* Rb2Mg2BiAs in P4mm: r2SCAN shifted to the HSE06 gap+SOC refractive index at 589 nm (E ⊥ c) 3.31, refractive index along the c axis at 589 nm 3.20
* Y3AsO6 in R-3: r2SCAN compression modulus 147 GPa
* Y2NbVO8 in I-4: PBEsol maximum zone-centre phonon frequency ω_max of the modelled cell 810.0 1/cm
* Sr2CrN3 in P-1: r2SCAN zz component of the Cr electric-field-gradient tensor in its principal axis system 4.87 ×10²¹ V/m², asymmetry parameter of the electric field gradient at Cr 0.92, unsigned quadrupole coupling constant (QCC) of Cr 17.7 MHz, highest ν_NQR(Cr) 10.0 MHz
* orthorhombic CuNb2O6: r2SCAN compliance coefficient S11 (0 K) 6.70 1/TPa, compliance coefficient S22 (0 K) 4.97 1/TPa, compliance coefficient S33 (0 K) 6.28 1/TPa, compliance coefficient S12 (0 K) -2.33 1/TPa, compliance coefficient S13 (0 K) -1.60 1/TPa, compliance coefficient S23 (0 K) -1.07 1/TPa
* RbLi2BiBr3Cl3 in P1, +1% biaxial strain in the (100) plane, other dimensions held: PBEsol strain energy 0.578 meV atom⁻¹, average in-plane stress (σxx + σyy)/2 (tensile > 0) 0.288 GPa
* LaRh(BO3)2 in R-3: r2SCAN band-gap shift per unit pressure 13.5 meV/GPa, theoretical volumetric deformation potential of the energy gap -2.13 eV, theoretical change in the smallest direct energy gap per unit volumetric strain -2.37 eV, bulk modulus (K) 157 GPa
* Cmmm Ta5B6(010) on top of F-43m ZnTe(110): r2SCAN+rVV10 shortest interatomic distance across the interface 2.07 Å
* ZrSnO4 in I-4m2: r2SCAN rigidity modulus 44.5 GPa, tensile modulus 123 GPa, Poisson's ratio 0.38, theoretical density 5.39 g/cm^3, bulk modulus (K) 177 GPa, Ranganathan–Ostoja-Starzewski anisotropy index 1.7
* Y4Zr3O12(12-3) surface in P1, outermost layer Y4Zr3O12, subsurface Y4Zr3O12, from the bulk band edges: HSE06 surface electron affinity (EA) 0.59 eV
* K2EuIO6 in Fm-3m: HSE06 theoretical energy band gap 2.77 eV
* LuAgSSe in R-3m, biaxial ε∥ = -1.5%, (11-20) plane: PBEsol mean atomic volume 21.4 Å³/atom